{"formula": "glassy aluminum magnesium lanthanum oxide (Mg/(Al+Mg+La) = 0.19, La/(Al+Mg+La) = 0.06)", "xc": "r2SCAN+rVV10", "remark": "a learned potential made the glass; this method failed its lab check; its conductivities tend to be low", "κ_AF(100 K) [W m⁻¹ K⁻¹]": 0.528, "κ_AF(150 K) [W m⁻¹ K⁻¹]": 0.833, "κ_AF(200 K) [W m⁻¹ K⁻¹]": 1.06, "κ_AF(250 K) [W m⁻¹ K⁻¹]": 1.23, "κ_AF(400 K) [W m⁻¹ K⁻¹]": 1.51, "κ_AF(500 K) [W m⁻¹ K⁻¹]": 1.60}
{"formula": "glassy Ge3Te2Se5", "xc": "r2SCAN+rVV10", "remark": "a learned potential made the glass; this method failed its lab check; its conductivities tend to be low", "κ_AF(600 K) [W m⁻¹ K⁻¹]": 0.142}
{"formula": "glassy ZrHfON (20.6 at.% Zr, 14.9 at.% Hf, 51.6 at.% O and 12.9 at.% N)", "xc": "r2SCAN+rVV10", "remark": "a learned potential made the glass; this method failed its lab check; its conductivities tend to be low", "κ_AF(600 K) [W m⁻¹ K⁻¹]": 1.06}
{"formula": "glassy Ge-Se-Te-In (26 at.% Se, 19 at.% Te and 11 at.% In, balance Ge)", "xc": "r2SCAN+rVV10", "remark": "a learned potential made the glass; this method failed its lab check; its conductivities tend to be low", "κ_AF(600 K) [W m⁻¹ K⁻¹]": 0.200}
{"formula": "glassy Hf-Si-Zr-O (cation ratio Hf:Si:Zr = 54:27:19)", "xc": "r2SCAN+rVV10", "remark": "a learned potential made the glass; this method failed its lab check; its conductivities tend to be low", "κ_AF(100 K) [W m⁻¹ K⁻¹]": 0.357, "κ_AF(150 K) [W m⁻¹ K⁻¹]": 0.488, "κ_AF(200 K) [W m⁻¹ K⁻¹]": 0.587, "κ_AF(250 K) [W m⁻¹ K⁻¹]": 0.659, "κ_AF(400 K) [W m⁻¹ K⁻¹]": 0.782, "κ_AF(500 K) [W m⁻¹ K⁻¹]": 0.823}
{"formula": "glassy silicon aluminum sodium oxide (Al/(Si+Al+Na) = 0.15, Na/(Si+Al+Na) = 0.12)", "xc": "r2SCAN+rVV10", "remark": "a learned potential made the glass; the cells have voids; this method failed its lab check; its conductivities tend to be low", "κ_AF(600 K) [W m⁻¹ K⁻¹]": 1.07}
{"formula": "glassy hafnium tantalum germanium oxide (Ta/(Hf+Ta+Ge) = 0.37, Ge/(Hf+Ta+Ge) = 0.22)", "xc": "r2SCAN+rVV10", "remark": "a learned potential made the glass; this method failed its lab check; its conductivities tend to be low", "κ_AF(600 K) [W m⁻¹ K⁻¹]": 0.822}
{"formula": "glassy titanium niobium oxide (Ti0.92Nb0.08O2.04)", "xc": "r2SCAN+rVV10", "remark": "a learned potential made the glass; this method failed its lab check; its conductivities tend to be low", "κ_AF(100 K) [W m⁻¹ K⁻¹]": 0.530, "κ_AF(150 K) [W m⁻¹ K⁻¹]": 0.784, "κ_AF(200 K) [W m⁻¹ K⁻¹]": 0.970, "κ_AF(250 K) [W m⁻¹ K⁻¹]": 1.10, "κ_AF(400 K) [W m⁻¹ K⁻¹]": 1.32, "κ_AF(500 K) [W m⁻¹ K⁻¹]": 1.39}
{"formula": "amorphous Si69Mg31 oxynitride with 64% N", "xc": "r2SCAN+rVV10", "remark": "a learned potential made the glass; this method failed its lab check; its conductivities tend to be low", "κ_AF(600 K) [W m⁻¹ K⁻¹]": 1.53}
{"formula": "glassy Se-Sb-S (11 at.% Sb and 7 at.% S, balance Se)", "xc": "r2SCAN+rVV10", "remark": "a learned potential made the glass; this method failed its lab check; its conductivities tend to be low", "κ_AF(100 K) [W m⁻¹ K⁻¹]": 0.123, "κ_AF(150 K) [W m⁻¹ K⁻¹]": 0.128, "κ_AF(200 K) [W m⁻¹ K⁻¹]": 0.130, "κ_AF(250 K) [W m⁻¹ K⁻¹]": 0.131, "κ_AF(400 K) [W m⁻¹ K⁻¹]": 0.132, "κ_AF(500 K) [W m⁻¹ K⁻¹]": 0.133}
{"formula": "glassy zinc tin magnesium oxide (Sn/(Zn+Sn+Mg) = 0.24, Mg/(Zn+Sn+Mg) = 0.18)", "xc": "r2SCAN+rVV10", "remark": "a learned potential made the glass; this method failed its lab check; its conductivities tend to be low", "κ_AF(100 K) [W m⁻¹ K⁻¹]": 0.442, "κ_AF(150 K) [W m⁻¹ K⁻¹]": 0.585, "κ_AF(200 K) [W m⁻¹ K⁻¹]": 0.685, "κ_AF(250 K) [W m⁻¹ K⁻¹]": 0.753, "κ_AF(400 K) [W m⁻¹ K⁻¹]": 0.857, "κ_AF(500 K) [W m⁻¹ K⁻¹]": 0.887}
{"formula": "glassy silicon aluminum phosphorus oxide (Al/(Si+Al+P) = 0.32, P/(Si+Al+P) = 0.19)", "xc": "r2SCAN+rVV10", "remark": "a learned potential made the glass; this method failed its lab check; its conductivities tend to be low", "κ_AF(600 K) [W m⁻¹ K⁻¹]": 1.07}
{"formula": "glassy Se-Sb-Ga (17 at.% Sb and 7 at.% Ga, balance Se)", "xc": "r2SCAN+rVV10", "remark": "a learned potential made the glass; this method failed its lab check; its conductivities tend to be low", "κ_AF(600 K) [W m⁻¹ K⁻¹]": 0.149}
{"formula": "glassy silicon zinc oxide (Zn/(Si+Zn) = 0.35)", "xc": "r2SCAN+rVV10", "remark": "a learned potential made the glass; this method failed its lab check; its conductivities tend to be low", "κ_AF(100 K) [W m⁻¹ K⁻¹]": 0.403, "κ_AF(150 K) [W m⁻¹ K⁻¹]": 0.533, "κ_AF(200 K) [W m⁻¹ K⁻¹]": 0.622, "κ_AF(250 K) [W m⁻¹ K⁻¹]": 0.685, "κ_AF(400 K) [W m⁻¹ K⁻¹]": 0.797, "κ_AF(500 K) [W m⁻¹ K⁻¹]": 0.838}
{"formula": "glassy Si0.435N0.565:H (31 at.% H, mass density 2.412 g cm⁻³)", "xc": "r2SCAN+rVV10", "remark": "a learned potential made the glass; this method failed its lab check; its conductivities tend to be low", "κ_AF(600 K) [W m⁻¹ K⁻¹]": 1.16}
{"formula": "glassy aluminum silicon boron zirconium oxide (Si/(Al+Si+B+Zr) = 0.24, B/(Al+Si+B+Zr) = 0.19, Zr/(Al+Si+B+Zr) = 0.09)", "xc": "r2SCAN+rVV10", "remark": "a learned potential made the glass; this method failed its lab check; its conductivities tend to be low", "κ_AF(100 K) [W m⁻¹ K⁻¹]": 0.430, "κ_AF(150 K) [W m⁻¹ K⁻¹]": 0.621, "κ_AF(200 K) [W m⁻¹ K⁻¹]": 0.761, "κ_AF(250 K) [W m⁻¹ K⁻¹]": 0.863, "κ_AF(400 K) [W m⁻¹ K⁻¹]": 1.04, "κ_AF(500 K) [W m⁻¹ K⁻¹]": 1.10}
{"formula": "glassy Se-Te-Ge (31 at.% Te and 26 at.% Ge, balance Se)", "xc": "r2SCAN+rVV10", "remark": "a learned potential made the glass; this method failed its lab check; its conductivities tend to be low", "κ_AF(100 K) [W m⁻¹ K⁻¹]": 0.118, "κ_AF(150 K) [W m⁻¹ K⁻¹]": 0.123, "κ_AF(200 K) [W m⁻¹ K⁻¹]": 0.126, "κ_AF(250 K) [W m⁻¹ K⁻¹]": 0.127, "κ_AF(400 K) [W m⁻¹ K⁻¹]": 0.129, "κ_AF(500 K) [W m⁻¹ K⁻¹]": 0.129}
{"formula": "glassy Hf-Si-Ge-O (cation ratio Hf:Si:Ge = 75:13:12)", "xc": "r2SCAN+rVV10", "remark": "a learned potential made the glass; this method failed its lab check; its conductivities tend to be low", "κ_AF(100 K) [W m⁻¹ K⁻¹]": 0.354, "κ_AF(150 K) [W m⁻¹ K⁻¹]": 0.482, "κ_AF(200 K) [W m⁻¹ K⁻¹]": 0.580, "κ_AF(250 K) [W m⁻¹ K⁻¹]": 0.653, "κ_AF(400 K) [W m⁻¹ K⁻¹]": 0.774, "κ_AF(500 K) [W m⁻¹ K⁻¹]": 0.812}
{"formula": "glassy Ge-Se-Te-Si (21 at.% Se, 15 at.% Te and 14 at.% Si, balance Ge)", "xc": "r2SCAN+rVV10", "remark": "a learned potential made the glass; this method failed its lab check; its conductivities tend to be low", "κ_AF(100 K) [W m⁻¹ K⁻¹]": 0.180, "κ_AF(150 K) [W m⁻¹ K⁻¹]": 0.195, "κ_AF(200 K) [W m⁻¹ K⁻¹]": 0.201, "κ_AF(250 K) [W m⁻¹ K⁻¹]": 0.204, "κ_AF(400 K) [W m⁻¹ K⁻¹]": 0.208, "κ_AF(500 K) [W m⁻¹ K⁻¹]": 0.209}
{"formula": "glassy ITO (Sn:In = 53:47)", "xc": "r2SCAN+rVV10", "remark": "a learned potential made the glass; this method failed its lab check; its conductivities tend to be low", "κ_AF(600 K) [W m⁻¹ K⁻¹]": 0.924}
{"formula": "glassy zinc tin gallium indium oxide (Sn/(Zn+Sn+Ga+In) = 0.31, Ga/(Zn+Sn+Ga+In) = 0.22, In/(Zn+Sn+Ga+In) = 0.05)", "xc": "r2SCAN+rVV10", "remark": "a learned potential made the glass; this method failed its lab check; its conductivities tend to be low", "κ_AF(600 K) [W m⁻¹ K⁻¹]": 0.936}
{"formula": "glassy ZrO2", "xc": "r2SCAN+rVV10", "remark": "a learned potential made the glass; this method failed its lab check; its conductivities tend to be low", "κ_AF(100 K) [W m⁻¹ K⁻¹]": 0.504, "κ_AF(150 K) [W m⁻¹ K⁻¹]": 0.728, "κ_AF(200 K) [W m⁻¹ K⁻¹]": 0.887, "κ_AF(250 K) [W m⁻¹ K⁻¹]": 0.997, "κ_AF(400 K) [W m⁻¹ K⁻¹]": 1.17, "κ_AF(500 K) [W m⁻¹ K⁻¹]": 1.22}
{"formula": "amorphous Ge16Te63Se21", "xc": "r2SCAN+rVV10", "remark": "a learned potential made the glass; this method failed its lab check; its conductivities tend to be low", "κ_AF(600 K) [W m⁻¹ K⁻¹]": 0.124}
{"formula": "glassy indium germanium zirconium oxide (Ge/(In+Ge+Zr) = 0.25, Zr/(In+Ge+Zr) = 0.14)", "xc": "r2SCAN+rVV10", "remark": "a learned potential made the glass; this method failed its lab check; its conductivities tend to be low", "κ_AF(100 K) [W m⁻¹ K⁻¹]": 0.428, "κ_AF(150 K) [W m⁻¹ K⁻¹]": 0.562, "κ_AF(200 K) [W m⁻¹ K⁻¹]": 0.653, "κ_AF(250 K) [W m⁻¹ K⁻¹]": 0.715, "κ_AF(400 K) [W m⁻¹ K⁻¹]": 0.811, "κ_AF(500 K) [W m⁻¹ K⁻¹]": 0.840}